Simulation summary

We ran r²SCAN on CoGa2HgSr (P4/mmm, #123) and found that its conventional cell volume (Z = 1) is 106.9 Å³.

When C-type lutetium disilicate is calculated with r²SCAN, the cell volume (Z = 2) is 275.9 Å³.

When Ca2Ga3Ge (P3m1, #156) is calculated with r²SCAN, the cell volume V (6 atoms) is 136.0 Å³.

We ran r²SCAN on NiSn (P6/mmm, #191) and found that its cell volume V is 102.3 Å³ and its number of formula units Z is 3.

When Ge5Ir3La2 (Ibam, #72) is calculated with r²SCAN, the unit-cell volume is 758.0 Å³ and the number of formula units Z is 4.

We ran r²SCAN on barium iridium trioxide (P6_3mc, #186) and found that its cell volume V is 147.4 Å³ and its number of atoms in the cell is 10.

We ran rVV10 on I6Li2Te (P-31m, #162) and found that its unit-cell volume (Z = 1) is 315.4 Å³.

When BeMgO4Zn2 (I-42m, #121) is calculated with r²SCAN, the unit-cell volume (16 atoms) is 165.3 Å³.

When Ba4Mg3Zn (P4/mmm, #123) is calculated with PET-MAD-S 1.6 (machine-learned potential), the volume of the conventional unit cell is 316.5 Å³ and the number of formula units Z is 1.

When CdS3Zn2 (P31m, #157) is calculated with r²SCAN, the unit cell volume (12 atoms) is 256.8 Å³.

When PtY3Zn2 (P-3m1, #164) is calculated with GGA-PBEsol, the cell volume V is 127.3 Å³ and the number of formula units Z is 1.

We ran r²SCAN on Chevrel-phase Mo3Te4 and found that its cell volume (hexagonal axes, Z = 6) is 1110 Å³.

When GeO8Si3 (P3m1, #156) is calculated with LDA, the volume of the conventional unit cell (12 atoms) is 212.7 Å³.

We ran r²SCAN on Au2Ca4Se3 (P-3m1, #164) and found that its volume of the unit cell (9 atoms) is 232.7 Å³.

When CHf2N2Zr (Pm, #6) is calculated with GGA-PBEsol, the unit cell volume is 141.5 Å³, the number of formula units Z is 2 and the volume per atom is 11.79 Å³.

When CaLi2Se2 (P-3m1, #164) is calculated with r2SCAN+rVV10, the cell volume V (Z = 1) is 104.5 Å³.